DFT results

When Ge1 Mn1 O2 [Cmc21] is calculated with rev-vdW-DF2, the volume is 13.5 Å³ per atom.